[PET-MAD-S 1.6 (machine-learned potential)] Zr2Ge in #129: cell volume V = 122.5 Å³, number of atoms in the cell = 6, volume per atom = 20.41 Å³
[SevenNet-l3i5 (machine-learned potential)] Ta2Ni3PdAu2 in C222: volume of the unit cell (16 atoms) = 235.8 Å³
[PET-OMat-S (machine-learned potential)] Ga3AlPAs3 in #25: volume of the unit cell = 183.9 Å³, number of formula units Z = 1
[r²SCAN] Ge2SnS3 in P-3m1: unit-cell volume = 126.9 Å³, number of formula units Z = 1, volume per atom = 21.16 Å³
[PET-OMat-S (machine-learned potential)] ScInAlN3 in #12: unit cell volume = 267.8 Å³, number of formula units Z = 4
[r²SCAN] V2OsBe in #40: conventional cell volume (16 atoms) = 194.4 Å³, volume per atom = 12.15 Å³
[rigid-ion Morse (force field)] Ba2ZrSnO6 in #225: volume of the unit cell = 575.8 Å³, number of formula units Z = 4
[r2SCAN+D4] HfBr2F2 in I4/mmm: cell volume (Z = 2) = 264.9 Å³